S2SeTe3Zn6 [C2] by PBEsol => average Zn-site bond length (6 nearest neighbors) 2.710 angstrom